Simulation summary

[BLYP] orthorhombic ordered Hf0.25Ti0.75Si0.5Ge0.5 [Pmm2, no. 25]: volume of the unit cell (8 atoms) = 138.8 Å³
[DFT-r2SCAN] Li4YPu3S8 [R-3m]: unit cell volume (hexagonal axes) = 1020 Å³, number of atoms in the cell = 48
[DFT-r2SCAN] triclinic Zn3Mg3S2Se2Te2 [P1, no. 1]: unit cell volume (Z = 1) = 303.3 Å³, volume per atom = 25.27 Å³
[r²SCAN+U] triclinic Ni3TeO6 [P1, no. 1]: unit cell volume (20 atoms) = 212.4 Å³, volume per atom = 10.62 Å³
[PET-OMat-S (machine-learned potential)] Mo2TaWN2 [P4mm]: volume of the unit cell (6 atoms) = 73.97 Å³
[r²SCAN+rVV10] triclinic ReKI6 [P-1, no. 2]: conventional cell volume = 301.2 Å³, number of atoms in the cell = 8
[DFT (LDA)] tetragonal Ag4Hf [I4/mmm, no. 139]: conventional cell volume (10 atoms) = 169.7 Å³
[PET-MAD-S 1.6 (machine-learned potential)] rhombohedral AlYN2 [R-3m, no. 166]: volume of the conventional unit cell (hexagonal axes, Z = 3) = 136.6 Å³, volume per atom = 11.38 Å³
[PBE+D3(BJ)] monoclinic Bi4Se2S3Te [Cm, no. 8]: conventional cell volume = 552.6 Å³, number of formula units Z = 2
[HSE06+D3] C10H6Se2 [P-1]: conventional cell volume = 439.7 Å³, number of atoms in the cell = 36, volume per atom = 12.21 Å³
[HSEsol] orthorhombic Al3Co4Ge [Pmmm, no. 47] (remark: doubtful): cell volume = 89.54 Å³, number of formula units Z = 1
[SCAN+rVV10] Pt3S4 [C2/m]: cell volume V = 236.7 Å³, number of formula units Z = 2, volume per atom = 16.91 Å³
[r²SCAN+rVV10] güggenite (MgCu2O3): unit cell volume (Z = 2) = 117.6 Å³
[DFT (LDA)] Rb2BaZn2S4 [C2/m]: unit cell volume (Z = 2) = 483.2 Å³
[DFT (LDA)] Li2MgTiSe4 [I-4]: unit cell volume = 376.2 Å³, number of atoms in the cell = 16
[DFT-HSE06] Ga3AlP4 [Pm]: volume of the unit cell = 163.5 Å³, number of formula units Z = 1
[DFT-r2SCAN] monoclinic Li3ScB2O6 [P21/c, no. 14]: volume of the conventional unit cell = 229.9 Å³, number of formula units Z = 2
[rev-vdW-DF2] orthorhombic CdSnSbBi [Pmm2, no. 25]: cell volume V = 114.4 Å³, number of atoms in the cell = 4, volume per atom = 28.61 Å³
[DFT-PBEsol] orthorhombic PtNb2Zr [Ama2, no. 40]: unit cell volume (16 atoms) = 282.9 Å³
[DFT-PBEsol] monoclinic CdZn2Au8 [C2/m, no. 12]: conventional cell volume (Z = 2) = 366.2 Å³
[PET-OMat-S (machine-learned potential)] AlTaO4 [Cmc21]: unit cell volume (Z = 4) = 293.9 Å³, volume per atom = 12.25 Å³
[DFT-PBE] orthorhombic ordered Sn0.5Ge0.5O2 [Cmmm, no. 65]: unit cell volume = 135.8 Å³, number of atoms in the cell = 12
[WC] cubic ordered GaSb0.75As0.25 [P-43m, no. 215]: conventional cell volume (8 atoms) = 217.3 Å³
[DFT-r2SCAN] monoclinic MoTaTi [Cm, no. 8]: unit cell volume = 100.4 Å³, number of atoms in the cell = 6, volume per atom = 16.73 Å³
[PET-OMAD-S (machine-learned potential)] monoclinic K4HClBr2 [P2/m, no. 10]: unit-cell volume = 249.3 Å³, number of atoms in the cell = 8
[DFT-r2SCAN] Cu2MnSiSSe3 [Cm]: cell volume (Z = 2) = 332.4 Å³, volume per atom = 20.77 Å³
[r²SCAN+rVV10] monoclinic Mo2Br7Cl [Cm, no. 8]: cell volume = 533.8 Å³, number of formula units Z = 2
[HSE06+D3] trigonal S [P3221, no. 154]: unit cell volume = 240.8 Å³, number of atoms in the cell = 9, volume per atom = 26.75 Å³
[SevenNet-l3i5 (machine-learned potential)] cubic SnPt [Pm-3m, no. 221]: cell volume V (Z = 1) = 38.63 Å³
[DFT (LDA)] MoIrPt [I4mm]: cell volume (6 atoms) = 87.31 Å³
[PBE+D2] zinc-blende BP [F-43m, no. 216]: cell volume (8 atoms) = 92.07 Å³
[DFT-HSE06] orthorhombic Mn2InYO7 [Imma, no. 74]: unit-cell volume = 468.3 Å³, number of formula units Z = 4